Ba2BiTeO6 (Fm-3m)
functional: DFT (r2SCAN)
small-sphere absorption in water over the 400–700 nm range: 11 μm²/μm³
small-sphere absorption in water over the 700–1350 nm range: 20 μm²/μm³

YTiGe (I4/mmm)
functional: DFT (r2SCAN)
small-sphere absorption in water over the 400–700 nm range: 15 μm²/μm³
small-sphere absorption in water over the 700–1350 nm range: 5.5 μm²/μm³

Zr4SnC2S (P-6m2)
functional: DFT (r2SCAN)
small-sphere absorption in water over the 400–700 nm range: 17 μm²/μm³
small-sphere absorption in water over the 700–1350 nm range: 5.6 μm²/μm³

Pd3Ag4Bi (I4/mmm)
functional: DFT (r2SCAN)
small-sphere absorption in water over the 400–700 nm range: 20 μm²/μm³
small-sphere absorption in water over the 700–1350 nm range: 4.4 μm²/μm³

NbRh5 (Cmmm)
functional: DFT (r2SCAN)
small-sphere absorption in water over the 400–700 nm range: 7.5 μm²/μm³
small-sphere absorption in water over the 700–1350 nm range: 2.5 μm²/μm³

Sr3Cu4Si2 (C2/m)
functional: DFT (r2SCAN)
small-sphere absorption in water over the 400–700 nm range: 25 μm²/μm³
small-sphere absorption in water over the 700–1350 nm range: 5.5 μm²/μm³

SrAg4Sn2 (P42/mnm)
functional: DFT (r2SCAN)
small-sphere absorption in water over the 400–700 nm range: 21 μm²/μm³
small-sphere absorption in water over the 700–1350 nm range: 5.8 μm²/μm³

Nb2MoCr (P4/mmm)
functional: DFT (r2SCAN)
small-sphere absorption in water over the 400–700 nm range: 9.7 μm²/μm³
small-sphere absorption in water over the 700–1350 nm range: 3.9 μm²/μm³

Sc6GeSi2Se3 (C2/m)
functional: DFT (r2SCAN)
small-sphere absorption in water over the 400–700 nm range: 17 μm²/μm³
small-sphere absorption in water over the 700–1350 nm range: 5.7 μm²/μm³

Mg2PtCu (P4/mmm)
functional: DFT (r2SCAN)
small-sphere absorption in water over the 400–700 nm range: 18 μm²/μm³
small-sphere absorption in water over the 700–1350 nm range: 3.1 μm²/μm³

Bi3As (Pmm2)
functional: r²SCAN+rVV10
small-sphere absorption in water over the 400–700 nm range: 8.0 μm²/μm³
small-sphere absorption in water over the 700–1350 nm range: 2.0 μm²/μm³

TaNb14Zn (P4/mmm)
functional: DFT (r2SCAN)
small-sphere absorption in water over the 400–700 nm range: 14 μm²/μm³
small-sphere absorption in water over the 700–1350 nm range: 3.0 μm²/μm³

Au8Zn5Ga (I-4)
functional: DFT (r2SCAN)
small-sphere absorption in water over the 400–700 nm range: 12 μm²/μm³
small-sphere absorption in water over the 700–1350 nm range: 1.3 μm²/μm³

ScNiZn (Pnma)
functional: DFT (r2SCAN)
small-sphere absorption in water over the 400–700 nm range: 15 μm²/μm³
small-sphere absorption in water over the 700–1350 nm range: 4.8 μm²/μm³

Ta3MoCr8 (P3m1)
functional: DFT (r2SCAN)
small-sphere absorption in water over the 400–700 nm range: 7.5 μm²/μm³
small-sphere absorption in water over the 700–1350 nm range: 3.2 μm²/μm³

Y5Ru4Sn (P4/mmm)
functional: DFT (r2SCAN)
small-sphere absorption in water over the 400–700 nm range: 17 μm²/μm³
small-sphere absorption in water over the 700–1350 nm range: 6.4 μm²/μm³

ScMg2In4 (Cmmm)
functional: DFT (r2SCAN)
small-sphere absorption in water over the 400–700 nm range: 15 μm²/μm³
small-sphere absorption in water over the 700–1350 nm range: 3.7 μm²/μm³

TaBSe (R-3m)
functional: r²SCAN+rVV10
small-sphere absorption in water over the 400–700 nm range: 11 μm²/μm³
small-sphere absorption in water over the 700–1350 nm range: 4.8 μm²/μm³

Ba2PtSi3 (Fmmm)
functional: DFT (r2SCAN)
small-sphere absorption in water over the 400–700 nm range: 15 μm²/μm³
small-sphere absorption in water over the 700–1350 nm range: 8.5 μm²/μm³

Nb2AsP (Imm2)
functional: DFT (r2SCAN)
small-sphere absorption in water over the 400–700 nm range: 11 μm²/μm³
small-sphere absorption in water over the 700–1350 nm range: 3.9 μm²/μm³

TaCoPd (Cmcm)
functional: DFT (r2SCAN)
small-sphere absorption in water over the 400–700 nm range: 9.0 μm²/μm³
small-sphere absorption in water over the 700–1350 nm range: 3.3 μm²/μm³

BaSi6 (Cmcm)
functional: DFT (r2SCAN)
small-sphere absorption in water over the 400–700 nm range: 7.2 μm²/μm³
small-sphere absorption in water over the 700–1350 nm range: 5.1 μm²/μm³

ScRuPdSn (F-43m)
functional: DFT (r2SCAN)
small-sphere absorption in water over the 400–700 nm range: 15 μm²/μm³
small-sphere absorption in water over the 700–1350 nm range: 7.8 μm²/μm³

TiAuB (Cmcm)
functional: DFT (r2SCAN)
small-sphere absorption in water over the 400–700 nm range: 14 μm²/μm³
small-sphere absorption in water over the 700–1350 nm range: 5.6 μm²/μm³